DFT results

We ran PET-OMAD-S (machine-learned potential) on K2Mg2SbP (Imma) and found that its mean coefficient of linear thermal expansion at T = 300 K is 23.77 10⁻⁶/K, its Grüneisen parameter at 300 K is 1.219, its molar heat capacity at constant pressure and 300 K is 145.02 J/(mol K) and its entropy at 298.15 K is 216.48 J/(mol K).

We ran GGA-PBEsol on A15 Ta3Sb and found that its mean coefficient of linear thermal expansion at T = 300 K is 6.964 10⁻⁶/K, its Grüneisen parameter at 300 K is 1.906, its molar heat capacity at constant pressure and 300 K is 98.04 J/(mol K) and its entropy at 298.15 K is 146.12 J/(mol K).